DFT results

At the PBEsol level, LiBaTlSb2 (I-4m2) shows a compression modulus of 35 GPa.
At the PBEsol+DMFT at 600 K with a fixed double counting level, MnCoAl2 (I4/mmm) (double counting: fixed, bands: pbesol, kelvin: 600) shows a magnetic-ion share of the DMFT DOS at the gap edge where that share is smaller (0 if gapless or if a wide band sets the gap) of 0.00 %.
According to r2SCAN+rVV10 with HSE06 band edges, magnesium on the copper site (Mg_Cu) in CuCdAlTe3 (Cm) (in the growth that favours it most) has an E_form at the VBM (q = +1) of -0.04 eV, an E_form at the VBM (q = 0) of 1.46 eV and an E_form at the VBM (q = -1) of 2.99 eV.
At the r2SCAN and r2SCAN+rVV10 level, ordered CuIn0.5Al0.5Te2 (I-4) shows an ordinary index of refraction n_o (E ⊥ c) of 3.155 and a refractive index n_c (E ∥ c) of 3.114.
According to r2SCAN, PdAl7 (Cmcm) has a ρ × λ (worst axis) of 10.7 ×10⁻¹⁶ Ω m².
According to r2SCAN, Sc6MnBi2 (P-62m) has a ρ of 5.76 g/cm³.
At the PBEsol level, Pd2AuAgSn (P3m1) shows a compression modulus of 128 GPa.
At the r2SCAN level, stannite Cu2ZnGeS4 shows a compression modulus of 83 GPa.
At the r2SCAN level, Rh2IrS6 (C2/m) shows a small-sphere absorption in water over the 400–700 nm range of 7.7 μm²/μm³ and a small-sphere absorption in water over the 700–1350 nm range of 2.9 μm²/μm³.
Experiment gives PdS2 (Pbca) a formation enthalpy of -19.4 kcal/mol (298 K). According to PBEsol, pyrite-type PdS2 (Pa-3) has a heat of formation of -0.30 eV/atom.
At the r2SCAN level, MoFe2B4 (Immm) (+2% biaxial strain in the (001) plane, other dimensions held) shows a near-Fermi-level density of states (DOS, window half-width ≈ 0.2 eV) of 0.464 states/eV per atom, a degree of spin polarisation around E_F of -19.14 %, a maximum local spin moment of 1.651 μ_B, a strain energy of 12.32 meV/atom and a mean in-plane normal stress in the tension-positive convention of 11.89 GPa.
At the r2SCAN level, Ba2PtSi3 (Fmmm) shows a N_5d(E_F) of Ba in states/(eV·Ba atom) of 0.53, a N_5d(E_F) of Pt in states/(eV·Pt atom) of 0.36 and a N_3p(E_F) of Si in states/(eV·Si atom) of 0.52.
At the r2SCAN+rVV10 level, BaCaAuSb (F-43m) shows a Pugh's ratio B/G of 2.99, a compressional wave velocity of 3.00 km s⁻¹, a transverse sound velocity of 1.45 km s⁻¹, a Debye velocity of 1.62 km s⁻¹, a Debye temperature θ_D of 155 K and a minimal lattice thermal conductivity (k_min) of 0.34 W/m-K.
According to r2SCAN, Sr2PdCu3Ga4 (P-4m2) (remark: metallic, and in good metals electrons carry most of the heat) has a Pugh's ratio B/G of 2.69, a compressional wave velocity of 4.03 km s⁻¹, a transverse sound velocity of 2.01 km s⁻¹, a Debye velocity of 2.25 km s⁻¹, a Debye temperature θ_D of 251 K and a minimal lattice thermal conductivity (k_min) of 0.63 W/m-K.
According to r2SCAN+rVV10, C40H18F10O8 (P-1) has a convex hull distance ΔE_hull of 422 meV/atom, a cohesive energy of 5.34 eV/atom and a ρ of 1.70 g/cm³.
According to r2SCAN, HfV2N3 (P2/c) has a V/N of 10.1 Å³/atom.
At the r2SCAN level, TlCe2CuS4 (Cmcm) shows an electron density-of-states effective mass of 2.3 mₑ, a conduction band effective density of states N_c at 300 K of 8.9e+19 per cm³, an energy of the next same-spin conduction band above the lowest conduction band of 0.00 eV, a hole DOS mass m_dh of 25 mₑ, a VB effective density of states at 300 K of 3.2e+21 per cm³ and a splitting between the top valence band and the next same-spin band of 0.00 eV.
At the r2SCAN+rVV10 level, a-Ge–Se (8 at.% Ge and 92 at.% Se) (remark: a learned potential made the glass; this method failed its lab check; its conductivities tend to be low) shows a harmonic (Allen-Feldman) thermal conductivity at 600 K of 0.131 W/m-K.
At the r2SCAN level, LiAg5F6 (C2/m) shows a nearest-neighbour Li–F distance of 2.04 Å and a nearest-neighbour Ag–F distance of 2.42 Å.
According to r2SCAN+rVV10, C7Cl5N (Pc) has a V/N of 17.8 Å³/atom.
According to r2SCAN with HSE06 band edges, an oxygen vacancy defect (Vac_O) in BaCu2O2 (I41/amd) (remark: further charges may be stable) has a ZPL (e⁻ capture at q = +1) of 1.69 eV, a d_FC (electron capture, initial charge state +1) of 0.42 eV, a mean phonon energy E_ph for capture of an electron by the +1 charge state of 27 meV, a HR factor S, lower limit (e⁻ capture, charge state +1) of 15.5, a classical nonradiative multiphonon (NMP) barrier for electron capture in charge state +1 of 0.97 eV and a luminescence peak if a centre of charge +1 captures an electron radiatively of 1.27 eV.
According to r2SCAN, LaY3Sc4O12 (Pm) has a Pugh's ratio B/G of 2.01, a compressional wave velocity of 7.52 km s⁻¹, a transverse sound velocity of 4.12 km s⁻¹, a Debye velocity of 4.59 km s⁻¹, a Debye temperature θ_D of 588 K and a minimal lattice thermal conductivity (k_min) of 1.6 W/m-K.
At the LDA level, Na3AlF6 (I4/mmm) (at 15 GPa) shows a CBM effective mass of 0.60 mₑ.
According to HSE06, a silicon vacancy defect complexed with carbon on the silicon site (Vac_Si–C_Si) in beta-Si3N4 (remark: C_Si–v_Si(+1) can rearrange into a lower defect; the host may rearrange around C_Si–v_Si(+1); C_Si–v_Si can rearrange into a lower defect; another spin is within 0.1 eV) has a defect magnetic moment μ in the q = +1 state of 3 μ_B.